1. rutile ruthenium dioxide, [110] axis strained uniaxially by +1%: DFT (PBE) density of states within about 0.2 eV of the Fermi level 0.616 states/eV per atom, energy relative to the unstrained cell 1.234 meV/atom, uniaxial stress, positive in tension 4.026 GPa